{"formula": "Mg-Zr-Ir-Co compound MgZrIrCo", "sg": "#129", "xc": "optB86b-vdW+SOC", "DOS near E_F (about ±0.4 eV) [states/eV per atom]": 0.460, "maximum local spin moment [μ_B]": 0.622, "maximum absolute local orbital moment [μ_B]": 0.023}
{"formula": "V3Mo5N8 (vanadium molybdenum nitride)", "sg": "#10", "case": "neutral vacancy on the N sublattice (site 3 of 4), 32-atom simulation cell", "xc": "HSE03", "DOS near E_F (about ±0.4 eV) [states/eV per atom]": 0.323}
{"formula": "Ni-Fe compound NiFe", "sg": "#160", "case": "Co incorporated on the Ni sublattice (site 1 of 4), with 25% cobalt", "xc": "PBEsol", "DOS near E_F (about ±0.4 eV) [states/eV per atom]": 1.279, "DOS spin polarization near E_F [%]": -26.27, "cell spin magnetic moment [μ_B]": 13.34, "maximum local spin moment [μ_B]": 2.489}
{"formula": "Hf4SbAs2P", "sg": "#187", "xc": "r²SCAN+D3(BJ)+SOC", "DOS near E_F (about ±0.4 eV) [states/eV per atom]": 0.280}
{"formula": "Al3Ga2N3P2", "sg": "#160", "case": "Ge incorporated on the Al sublattice (next to 1 N), 1 out of 12", "xc": "MS1", "DOS near E_F (about ±0.4 eV) [states/eV per atom]": 0.090}
{"formula": "ScMoB2 (scandium molybdenum boride)", "sg": "#38", "case": "neutral vacancy on the B sublattice (8-fold site), 28-atom simulation cell", "xc": "vdW-DF3-opt1", "DOS near E_F (about ±0.4 eV) [states/eV per atom]": 0.490}
{"formula": "Ta-W-Mo compound Ta3W3Mo", "sg": "#160", "case": "neutral vacancy on the Mo sublattice, 28-atom simulation cell", "xc": "PBEsol", "DOS near E_F (about ±0.4 eV) [states/eV per atom]": 0.721}
{"formula": "VIrCoAl", "sg": "F-43m", "case": "neutral Al vacancy, 32-atom cell", "xc": "PBEsol", "DOS near E_F (about ±0.4 eV) [states/eV per atom]": 0.680, "DOS spin polarization near E_F [%]": 59.47, "cell spin magnetic moment [μ_B]": 12.77, "maximum local spin moment [μ_B]": 1.181}
{"formula": "Pt-Ni-Al compound PtNiAl2", "sg": "#225", "xc": "r2SCAN", "DOS near E_F (about ±0.4 eV) [states/eV per atom]": 0.399}
{"formula": "V-Ir compound VIr7", "sg": "#225", "case": "neutral N in an interstitial position, 32-atom simulation cell", "xc": "r2SCAN", "DOS near E_F (about ±0.4 eV) [states/eV per atom]": 0.727}
{"formula": "Ta-Sn compound TaSn2", "sg": "#153", "case": "As incorporated on the Sn sublattice, 1 out of 18", "xc": "BEEF-vdW", "DOS near E_F (about ±0.4 eV) [states/eV per atom]": 0.430}
{"formula": "Sr2RuRhSi2 (strontium ruthenium rhodium silicide)", "sg": "#115", "xc": "LDA", "DOS near E_F (about ±0.4 eV) [states/eV per atom]": 0.528}
{"formula": "Y-Pt-Pd-Ga compound Y2Pt3PdGa2", "sg": "#156", "xc": "r²SCAN+rVV10", "DOS near E_F (about ±0.4 eV) [states/eV per atom]": 0.470}
{"formula": "Ti3ZrBi2P2 (titanium zirconium bismuth phosphide)", "sg": "#187", "case": "pressurized to 10 GPa", "xc": "HSE06", "DOS near E_F (about ±0.4 eV) [states/eV per atom]": 0.332}
{"formula": "Li-Mg-Cr-Pd compound Li3MgCr2Pd18", "sg": "#107", "xc": "r²SCAN+rVV10", "remark": "not the ground state", "DOS near E_F (about ±0.4 eV) [states/eV per atom]": 0.949, "DOS spin polarization near E_F [%]": 23.23, "maximum local spin moment [μ_B]": 3.435}
{"formula": "ZnCuAl4O8 (zinc copper aluminum oxide)", "sg": "#216", "case": "pressurized to 4 GPa", "xc": "PBEsol", "DOS near E_F (about ±0.4 eV) [states/eV per atom]": 0.243, "DOS spin polarization near E_F [%]": -78.03, "maximum local spin moment [μ_B]": 0.606}